PET-MAD-S 1.6 (machine-learned potential) run on AuCd (No. 187) (remark: doubtful: it relaxed to a cell whose proportions differ from the given one's by over 8%) finished: unit cell volume = 38.59 Å³, number of atoms in the cell = 2
rigid-ion Morse (force field) run on Ruddlesden-Popper Sr₂SnO₄ (No. 139) finished: unit cell volume (14 atoms) = 210.4 Å³
PBE run on ordered Cu₃Sn₀.₅Ge₀.₅ (No. 25) finished: unit cell volume (8 atoms) = 110.8 Å³, volume per atom = 13.85 Å³
HSE06 run on Ba2Mo2NO5 (P4/mmm) finished: unit cell volume = 129.4 Å³, number of atoms in the cell = 10, volume per atom = 12.94 Å³
r²SCAN run on Ca₂Al₂SnSi₆O₁₈(OH)₂·2H₂O (No. 14) finished: unit cell volume = 895.4 Å³, number of formula units Z = 2, volume per atom = 11.48 Å³
r²SCAN run on MgNiP (Pnma) finished: conventional cell volume (12 atoms) = 161.2 Å³
LDA run on ordered In₀.₇₅Ga₀.₂₅N (No. 7) finished: conventional cell volume (16 atoms) = 226.6 Å³
revPBE run on Al₅N₃As₂ (No. 119) finished: cell volume (Z = 2) = 300.6 Å³